Crystal	Space group	Theory	Remark	Magnetic moment per formula unit [μB]
CuSb2Tb	P4/nmm	r²SCAN	other calculations of this phase find no net moment	5.93
F8Li4Mn	P2	r²SCAN+U	the magnetic order is undecided	3.00
B2 ruthenium aluminide	-	r²SCAN	-	0.00
O12Pu3SrTl2	P-1	r²SCAN+U	-	2.00
BiScTe3	R3m	r²SCAN+D4	-	0.00
CuFeSbTi	F-43m	r²SCAN	-	0.00
As2O6Sn	P-31m	HSE	-	0.00
L21 FeRu2Si	-	r²SCAN	-	4.1
CaTi2S4	Imma	DFT-LDA	-	0.00
Re2S7TeV2	P3m1	PBE+D3(BJ)	another spin order may be lower	1.15
La2LiRh	Fm-3m	r²SCAN+rVV10	-	0.00
Cd8Hg3MoTe12	P1	r²SCAN+rVV10	the magnetic order is undecided	0.00
Co5Mo	Cmmm	HSE	doubtful: it relaxed to a cell whose proportions differ from the given one's by over 8%; another spin order may be lower	10.60
GdNiB5O10	P21/c	r²SCAN+U	-	5.00
GeMn2	I4/mmm	DFT-LDA	-	3.11
AgAs2LiMn2	P4222	r²SCAN	-	0.00
NiPdSi2	P21/m	r²SCAN	-	0.00
FeNi2Pt	P2/m	GGA-PBE	another spin order may be lower	4.41
AlCu3Ho3Si2	Amm2	r²SCAN	4f moments left out	0.00
B4Be2Nb3	Cmmm	r²SCAN	-	0.00
manganese phosphorus trisulfide (MnPS3)	C2/m	optB88-vdW	in its own antiferromagnetic order	0.00
Mn2IrO4	Cmmm	r²SCAN	another spin order may be lower	9.00
Y3Cu9Al2	Immm	r²SCAN	-	0.00
TaV2Co5	I4/mmm	r²SCAN	-	8.14